DFT results

r2SCAN+rVV10 predicts that Ba₂Cu₂Se₅U [C2/m, no. 12] has an elastic stiffness C11 of 71.5 GPa, an elastic stiffness C12 of 39.8 GPa, an elastic stiffness C13 of 39.2 GPa, an elastic stiffness C22 of 103 GPa, an elastic stiffness C23 of 23.5 GPa and an elastic stiffness C33 of 81.5 GPa.
DFT (r2SCAN) predicts that CaIrZnAl [C2/m] has an elastic stiffness C44 of 37.2 GPa, an elastic stiffness C55 of 29.9 GPa, an elastic stiffness C66 of 30.5 GPa, an elastic stiffness C15 of -3.0 GPa, an elastic stiffness C25 of -0.3 GPa and an elastic stiffness C35 of 7.0 GPa.
DFT (r2SCAN) gives AlSr₂Zn₃ [P-6m2, no. 187] an elastic stiffness C11 of 79.6 GPa, an elastic stiffness C12 of 30.0 GPa, an elastic stiffness C13 of 29.6 GPa, an elastic stiffness C33 of 40.6 GPa and an elastic stiffness C44 of 24.4 GPa.
DFT (r2SCAN) gives Pd4PtCu7 [P-3m1] an elastic stiffness C11 of 286 GPa, an elastic stiffness C12 of 126 GPa, an elastic stiffness C13 of 123 GPa, an elastic stiffness C33 of 295 GPa, an elastic stiffness C44 of 56.6 GPa and an elastic stiffness C14 of 27.4 GPa.
DFT (r2SCAN) predicts that Ir₃TaY₂ [P6₃/mmc, no. 194] has an elastic stiffness C11 of 319 GPa, an elastic stiffness C12 of 104 GPa, an elastic stiffness C13 of 131 GPa, an elastic stiffness C33 of 338 GPa and an elastic stiffness C44 of 42.4 GPa.
r2SCAN+U gives AuCoNa₄O₅ [Cmcm, no. 63] an elastic stiffness C11 of 122 GPa, an elastic stiffness C12 of 44.8 GPa, an elastic stiffness C13 of 30.9 GPa, an elastic stiffness C22 of 112 GPa, an elastic stiffness C23 of 59.0 GPa and an elastic stiffness C33 of 127 GPa.
r2SCAN+rVV10 and r2SCAN gives BaMg2BiSb [P3m1] an elastic stiffness C11 of 74.3 GPa, an elastic stiffness C12 of 22.0 GPa, an elastic stiffness C13 of 21.8 GPa, an elastic stiffness C33 of 70.8 GPa, an elastic stiffness C44 of 29.5 GPa and an elastic stiffness C14 of 7.8 GPa.
DFT (r2SCAN) gives Y4Mg5Ni2 [P2/m] an elastic stiffness C11 of 72.2 GPa, an elastic stiffness C12 of 27.5 GPa, an elastic stiffness C13 of 32.0 GPa, an elastic stiffness C22 of 69.2 GPa, an elastic stiffness C23 of 35.5 GPa and an elastic stiffness C33 of 84.5 GPa.
r2SCAN+rVV10 predicts that C₄H₄O₂ [P-1, no. 2] has an elastic stiffness C45 of 2.7 GPa, an elastic stiffness C46 of 4.0 GPa and an elastic stiffness C56 of 4.4 GPa.
DFT (r2SCAN) gives Ag₃InSr [Cm, no. 8] an elastic stiffness C11 of 46.3 GPa, an elastic stiffness C12 of 46.2 GPa, an elastic stiffness C13 of 54.7 GPa, an elastic stiffness C22 of 79.6 GPa, an elastic stiffness C23 of 35.3 GPa and an elastic stiffness C33 of 101 GPa.
DFT (r2SCAN) gives K₂O₅Ti₂ [C2/m, no. 12] an elastic stiffness C46 of 4.7 GPa.
DFT (r2SCAN) gives CoGe₂Ho₂ [C2/m, no. 12] an elastic stiffness C46 of 2.1 GPa.
DFT (r2SCAN) predicts that CaMg₂Pt₂ [P4/mbm, no. 127] has an elastic stiffness C11 of 143 GPa, an elastic stiffness C12 of 100 GPa, an elastic stiffness C13 of 42.2 GPa, an elastic stiffness C33 of 221 GPa, an elastic stiffness C44 of 32.1 GPa and an elastic stiffness C66 of 37.2 GPa.
DFT (r2SCAN) predicts that Ba₂H₃NO₆ [P-62m, no. 189] has an elastic stiffness C11 of 76.2 GPa, an elastic stiffness C12 of 43.2 GPa, an elastic stiffness C13 of 28.6 GPa, an elastic stiffness C33 of 91.5 GPa and an elastic stiffness C44 of 3.9 GPa.
DFT (r2SCAN) gives ordered TiGe₀.₇₅Si₀.₂₅ [P2₁/m, no. 11] an elastic stiffness C46 of 3.0 GPa.
DFT (r2SCAN) predicts that AgCa₆RhSr₂ [Fm-3m, no. 225] has an elastic stiffness C11 of 43.3 GPa, an elastic stiffness C12 of 13.1 GPa and an elastic stiffness C44 of 10.1 GPa.
DFT (r2SCAN) gives H₄Li₄Rh [I4/m, no. 87] an elastic stiffness C11 of 72.8 GPa, an elastic stiffness C12 of 28.2 GPa, an elastic stiffness C13 of 25.7 GPa, an elastic stiffness C33 of 74.4 GPa, an elastic stiffness C44 of 38.5 GPa and an elastic stiffness C66 of 42.2 GPa.
DFT (r2SCAN) gives NbZn2 [P63/mmc] an elastic stiffness C11 of 281 GPa, an elastic stiffness C12 of 84.0 GPa, an elastic stiffness C13 of 95.0 GPa, an elastic stiffness C33 of 282 GPa and an elastic stiffness C44 of 86.4 GPa.
DFT (r2SCAN) predicts that AuLaO₃Sr [Cmcm, no. 63] (remark: elastically unstable) has an elastic stiffness C11 of 118 GPa, an elastic stiffness C12 of 33.4 GPa, an elastic stiffness C13 of 44.0 GPa, an elastic stiffness C22 of 64.2 GPa, an elastic stiffness C23 of 36.4 GPa and an elastic stiffness C33 of 213 GPa.
DFT (r2SCAN) gives Ca₂CuIrO₆ [C2/m, no. 12] an elastic stiffness C44 of 70.3 GPa, an elastic stiffness C55 of 14.1 GPa, an elastic stiffness C66 of 20.0 GPa, an elastic stiffness C15 of -27.5 GPa, an elastic stiffness C25 of -7.9 GPa and an elastic stiffness C35 of -26.9 GPa.
r2SCAN+rVV10 gives K2CuBr3 [Pnma] an elastic stiffness C44 of 10.9 GPa, an elastic stiffness C55 of 12.8 GPa and an elastic stiffness C66 of 9.8 GPa.
r2SCAN+U predicts that NiO₆Ta₂ [P321, no. 150] has an elastic stiffness C11 of 345 GPa, an elastic stiffness C12 of 149 GPa, an elastic stiffness C13 of 172 GPa, an elastic stiffness C33 of 354 GPa, an elastic stiffness C44 of 136 GPa and an elastic stiffness C14 of 0.0 GPa.
DFT (r2SCAN) gives Sr2ScOsO6 [P21/c] an elastic stiffness C11 of 273 GPa, an elastic stiffness C12 of 126 GPa, an elastic stiffness C13 of 118 GPa, an elastic stiffness C22 of 280 GPa, an elastic stiffness C23 of 89.1 GPa and an elastic stiffness C33 of 302 GPa.
DFT (r2SCAN) predicts that CO₃Zr₈ [C2/m, no. 12] has an elastic stiffness C46 of 36.0 GPa.